Calculated properties

PBEsol, harmonic run on Ba3PtSb2 (Pnma, no. 62), element: Sb finished: root-mean-square displacement of Sb along one axis at 298 K by PBEsol = 0.114 Å